r²SCAN gives monoclinic RbYW2O8 a cell volume V of 641.8 Å³, a number of formula units Z of 4 and a volume per atom of 13.37 Å³. r²SCAN predicts that HoBiS3 in R3c, no. 161 has a cell volume V (hexagonal axes) of 785.7 Å³, a number of atoms in the cell of 30 and a volume per atom of 26.19 Å³. r²SCAN gives LuIn3O6 in I2_12_12_1, no. 24 a cell volume V of 1069 Å³ and a number of atoms in the cell of 80. BEEF-vdW predicts that Ca4Cu8SiGeAs6 in I-42m, no. 121 has a cell volume V (40 atoms) of 726.1 Å³.